NaBe4As2P (No. 12) by HSE06 -> volume of the unit cell (16 atoms) 244.7 Å³
PuNiC2 (No. 38) by rVV10 -> volume of the unit cell (8 atoms) 103.3 Å³
Ta4CO (No. 12) by PBEsol -> volume of the unit cell 161.5 Å³, number of atoms in the cell 12, volume per atom 13.45 Å³
RbSbAsF7 (No. 4) by r2SCAN+D3 -> volume of the unit cell 356.0 Å³, number of formula units Z 2